Computed values

compound  space group  functional  real part ε1 of the complex permittivity for 633 nm light  imaginary part of the relative permittivity at 633 nm
MoPt2-type VPt2  Immm  r²SCAN  6.2  40
La2YAu2  P4/mbm  r²SCAN  -9.0  11
TiAgZn2  Fm-3m  r²SCAN  2.6  17
Fe1 Ni1 Rh2  I4/mmm  r²SCAN  -20  38
Ba1 Rh4 Sb12  Im-3  r2SCAN+rVV10  21  29
Au4 Sn3 Zn2  C2/m  r²SCAN  -22  25
Ta1 Zn6 Zr2  P6/mmm  r²SCAN  0.78  19
Al2 Hf1 Pd9  P4/mmm  r²SCAN  7.1  30
C1 Zn1 Zr3  Cmcm  r²SCAN  -1.5  14
In3 Rh2 Ti2  R-3m  r²SCAN  2.2  20
Co1 Ti1 Y1  P4/nmm  r²SCAN  -0.27  19
B6 Hf1 Ti2  P6/mmm  r²SCAN  0.41  23
Ag1 Pd2 Sc2  C2/c  r²SCAN  -1.7  14
Ni1 Rh1 Sn1  P4/nmm  r²SCAN  -0.70  21
LaZrCu10  Pmmm  r²SCAN  -5.2  13
EuYbSn  P63/mmc  r²SCAN  6.2  18